Simulation summary

Calculations on tetragonal Ba₂Pd₃ZnSn₄ [P4̄m2, tetragonal] with r2SCAN yield a calculated VBM–CBM gap of 0.0 eV. With r2SCAN, we obtain for a (100)-oriented surface of triclinic silver pyrosulfate (Ag₂S₂O₇) [P1̄, triclinic] (top layer O, then O, O and 2 Ag) a specific surface energy of 0.2 J/m2. Calculations on orthorhombic Zr₂Nb₂CoIrSi₄ [C222, orthorhombic] with r2SCAN yield a ΔH_f of -0.5 eV/atom. Calculations on orthorhombic TaBr₂F₂ [Immm, orthorhombic] with r²SCAN+rVV10 yield a second-order elastic constant C11 of 110 GPa, a second-order elastic constant C12 of 7.7 GPa, a second-order elastic constant C13 of 11.4 GPa, a second-order elastic constant C22 of 21.5 GPa, a second-order elastic constant C23 of 12.0 GPa and a second-order elastic constant C33 of 27.0 GPa. With r²SCAN+rVV10, we obtain for trigonal KCdScCl₆ [P3̄1c, trigonal] an in-plane electron effective mass m*_ab of 2.8 m_0. Calculations on monoclinic AgCd₂GaSe₂S₂ [Cm, monoclinic] with the study of doping limits (r²SCAN+rVV10, against HSE06's band edges) yield a CBM energy minus n-type Fermi-level pinning energy of 0.21 eV and a p-type Fermi level limit above E_v of 0.42 eV. With r²SCAN shifted to the HSE06 gap+SOC, we obtain for monoclinic Sr₄Bi₆Se₁₃ [P2₁/m, monoclinic] a calculated optical absorption onset relative to E_g of 0.00 eV, a direct optical absorption onset E_onset at 10 μm⁻¹ of 1.52 eV, an optical absorption coefficient for vertical transitions at a wavelength of 589 nm of 39 per μm and a photovoltaic efficiency limit of a 0.5 μm film from direct optical transitions of 14.0 %. With r²SCAN+rVV10, we obtain for orthorhombic SbOF₃ [Imma, orthorhombic] a shortest Sb–F distance of 1.88 Å and a shortest Sb–O distance of 1.93 Å.